Simulation summary

NaLi5H4At2 in C222 was studied in PET-MAD-S 1.6 (machine-learned potential), where its energy of formation equals -0.62 eV/atom.